First-principles data

Compound & Method & Remark & Result \\
\hline
AlSb(110)/CdZnTe₂(100) [zincblende (110)] stack, coincidence cell 3 & r2SCAN+rVV10 & this method missed its lab check & valence band lineup (AlSb measured from CdZnTe₂) 0.24 eV; conduction band lineup (AlSb measured from CdZnTe₂) 0.37 eV \\
Cu₂ZnGeS₄(001)/YN(100) stack & r2SCAN+rVV10 with HSE06 band edges & - & valence band lineup (Cu₂ZnGeS₄ measured from YN) -0.35 eV; conduction band lineup (Cu₂ZnGeS₄ measured from YN) 0.24 eV \\
MgCl₂(0001)/KHgF₃(100) stack, coincidence cell 2 & r2SCAN+rVV10 with HSE06 band edges & - & valence band lineup (MgCl₂ measured from KHgF₃) -2.82 eV; conduction band lineup (MgCl₂ measured from KHgF₃) 2.01 eV \\
ZnSnP₂(110)/Si₃Ge(112) [diamond structure (110)] stack, coincidence cell 3 & r2SCAN+rVV10 with HSE06 band edges & not checked against measurements & valence band lineup (ZnSnP₂ measured from Si₃Ge) -0.44 eV; conduction band lineup (ZnSnP₂ measured from Si₃Ge) 0.45 eV \\
Fm-3m GeTe(100) on P63mc AlN(10-10) & r2SCAN+rVV10 with HSE06 band edges & - & valence band lineup (GeTe measured from AlN) 3.17 eV; conduction band lineup (GeTe measured from AlN) -2.20 eV \\
F-43m BeTe(100) on I-42d ZnSiAs2(100), fit 4 & HSE06 & not checked against measurements & valence band lineup (BeTe measured from ZnSiAs₂) 0.33 eV; conduction band lineup (BeTe measured from ZnSiAs₂) 1.02 eV \\
Pm-3m Ca3PN(110) on I4/mmm Na2HgO2(110) & r2SCAN+rVV10 with HSE06 band edges & - & valence band lineup (Ca₃PN measured from Na₂HgO₂) 2.78 eV; conduction band lineup (Ca₃PN measured from Na₂HgO₂) 1.60 eV \\
hexagonal GaN(101̄0)/BeO(101̄0) stack, coincidence cell 3 & r2SCAN+rVV10 with HSE06 band edges & - & valence band lineup (GaN measured from BeO) 2.31 eV; conduction band lineup (GaN measured from BeO) -4.09 eV \\
tetragonal PbTiO₃(100)/YOF(0001) stack & r2SCAN+rVV10 with HSE06 band edges & - & valence band lineup (PbTiO₃ measured from YOF) 1.42 eV; conduction band lineup (PbTiO₃ measured from YOF) -2.38 eV \\
BaTe(100)/ZnSiO₃(110) stack & r2SCAN+rVV10 with HSE06 band edges & - & valence band lineup (BaTe measured from ZnSiO₃) 2.70 eV; conduction band lineup (BaTe measured from ZnSiO₃) -0.81 eV \\
Rb₂Se₃(010)/ScF₃(100) stack & r2SCAN+rVV10 with HSE06 band edges & - & valence band lineup (Rb₂Se₃ measured from ScF₃) 5.37 eV; conduction band lineup (Rb₂Se₃ measured from ScF₃) -1.88 eV \\
PbZrO₃(100)/RuSi(110) stack & r2SCAN+rVV10 with HSE06 band edges & - & valence band lineup (PbZrO₃ measured from RuSi) -1.10 eV; conduction band lineup (PbZrO₃ measured from RuSi) 1.74 eV \\